Crystal; Symmetry; Method; Result
Ti2ZrHfN4; R-3m; PBEsol; "unit cell volume (hexagonal axes) 251.5 Å³; number of formula units Z 3; volume per atom 10.48 Å³"
In16ZnSr15O40; P1; r²SCANh; "volume of the conventional unit cell 1104 Å³; number of formula units Z 1; volume per atom 15.34 Å³"
Pd2BaSi; Cmcm; r2SCAN; "volume of the unit cell 348.6 Å³; number of atoms in the cell 16"
Ga3AlP2Sb2; Pmm2; PBEsol; "cell volume V 193.7 Å³; number of formula units Z 1"
IrLaSb; Pnma; r2SCAN; "volume of the unit cell (12 atoms) 280.3 Å³; volume per atom 23.36 Å³"
Au3Ba2As; Fmmm; r2SCAN; "cell volume V 1349 Å³; number of atoms in the cell 48"
TaCoGe; P4/nmm; HSE06; unit cell volume (6 atoms) 83.09 Å³
BiNb5; Cmmm; r2SCAN; "unit cell volume 228.2 Å³; number of formula units Z 2"
AlNb3C; Pm-3m; N12; volume of the conventional unit cell (Z = 1) 77.02 Å³
PbGe3Si; Imm2; SOGGA; "volume of the conventional unit cell 499.4 Å³; number of atoms in the cell 20"
As2Se2S; Cm; vdW-DF3-opt2; cell volume (Z = 2) 242.1 Å³
MgIn4Se7; P21; HSEsol; volume of the conventional unit cell (Z = 2) 679.0 Å³
γ-samarium metaborate; -; r2SCAN; "unit cell volume 344.0 Å³; number of formula units Z 4; volume per atom 8.600 Å³"
AlBAs2; P3m1; PBE; conventional cell volume (Z = 2) 148.3 Å³
HfScCN; P4/nmm; r2SCAN; cell volume (Z = 2) 95.92 Å³
Mn2AsBr; P3m1; rVV10; "cell volume V (4 atoms) 94.08 Å³; volume per atom 23.52 Å³"
cesium hexafluoroniobate; R-3m; HSE06; unit cell volume (hexagonal axes, Z = 3) 488.9 Å³
Mg11In13; Cmmm; r2SCAN; cell volume (48 atoms) 1104 Å³
NbCr2O6; P21/c; r²SCAN+U; "unit cell volume (Z = 4) 374.0 Å³; volume per atom 10.39 Å³"
cesium plutonyl chloride; C2/m; SevenNet-0 (machine-learned potential); "cell volume V (Z = 2) 576.3 Å³; volume per atom 32.01 Å³"
CoMg4; I4/m; PBEsol; "volume of the conventional unit cell (Z = 2) 182.9 Å³; volume per atom 18.29 Å³"
TaLiO2; P63/mmc; r2SCAN; "conventional cell volume (8 atoms) 75.84 Å³; volume per atom 9.480 Å³"
Sn2LiSbBr8; P4mm; rev-vdW-DF2; "unit cell volume 472.8 Å³; number of atoms in the cell 12"
TlHg2CsTe2Se2; C2; PBEsol+D3(BJ); "unit-cell volume (16 atoms) 532.4 Å³; volume per atom 33.27 Å³"
rock-salt zirconium monophosphide; -; r²SCAN+rVV10; "volume of the unit cell 147.1 Å³; number of atoms in the cell 8"
Cr2(SO4)3; R-3; revPBE; "conventional cell volume (hexagonal axes) 1354 Å³; number of formula units Z 6"
Zn2Cd2MgS5; Imm2; HSE06; "unit cell volume 452.3 Å³; number of formula units Z 2"
TaAg3; Fm-3m; PBEsol; "unit-cell volume 266.8 Å³; number of atoms in the cell 16"
GaZnAgSe3; Cm; HSE06; "conventional cell volume 294.0 Å³; number of formula units Z 2"
Na3ScCl6; P42/mmc; r²SCAN+rVV10; "unit cell volume 470.2 Å³; number of atoms in the cell 20; volume per atom 23.51 Å³"
W2TiTa3C3; P3m1; HSE06; volume of the conventional unit cell (9 atoms) 117.5 Å³
Ti3HfCN; Amm2; PBEsol; "volume of the conventional unit cell 158.6 Å³; number of formula units Z 2"